Calculations on ZrSn2Se6 (R-3) with LDA yield a conventional cell volume (hexagonal axes) of 664.4 Å³, a number of formula units Z of 3 and a volume per atom of 24.61 Å³.
Calculations on Rb3SO4F (P-43m) with SevenNet-l3i5 (machine-learned potential) yield a conventional cell volume of 186.4 Å³ and a number of atoms in the cell of 9.
Calculations on Cd6Te3S2Se (Cm) with HSE06 yield a conventional cell volume of 736.8 Å³ and a number of formula units Z of 2.
Calculations on NaTlBa2Te4 (I-42m) with r2SCAN+rVV10 yield a conventional cell volume of 554.1 Å³ and a number of atoms in the cell of 16.
With r2SCAN+rVV10, we obtain for Mg2Ti2O5Cl2 (I4/mmm) a conventional cell volume (Z = 2) of 319.4 Å³.
Calculations on Ga2AlAsSb2 (Imm2) with MS2 yield a conventional cell volume of 318.3 Å³ and a number of formula units Z of 2.
Calculations on Ge with Tersoff (force field) yield a conventional cell volume of 181.0 Å³ and a number of atoms in the cell of 8.
With r2SCAN+rVV10, we obtain for Cs3CeDy3Se8 (R-3m) a conventional cell volume (hexagonal axes, 45 atoms) of 1522 Å³.